DFT results

Ba₂TeSe₂ [I4/mmm, No. 139], P-on-Se substitution, in the growth that favours it most by r²SCAN+rVV10 with HSE06 band edges → charge-state +1 formation energy (E_F at the VB maximum) 2.07 eV, charge-state 0 formation energy (E_F at the VB maximum) 2.27 eV, charge-state -1 formation energy (E_F at the VB maximum) 3.03 eV
Y₂MgCu₃ [P3̄m1, No. 164] by DFT (r2SCAN) → V_zz at the Mg nucleus -0.09 ×10²¹ V/m², electric field gradient asymmetry η at the magnesium nucleus 0.00, absolute value of the nuclear quadrupole coupling constant of magnesium 0.424 MHz, highest Mg NQR frequency 0.127 MHz
K₂Ca₂WO₆ [C2/m, No. 12] by DFT (r2SCAN) → average QTAIM charge of K 0.85 e, average QTAIM charge of Ca 1.56 e, average QTAIM charge of W 3.10 e, average QTAIM charge of O -1.32 e
CaHfO₃ [Imma, No. 74] by DFT (r2SCAN) → electron effective mass m_n* (density of states) 0.75 m_0, 300 K effective density of conduction-band states N_C 1.6e+19 per cm³, gap to the next-higher conduction band 0.43 eV, hole effective mass 1.3 m_0, valence-band density-of-states effective mass 1.3 m_0, VB effective density of states at 300 K 3.7e+19 per cm³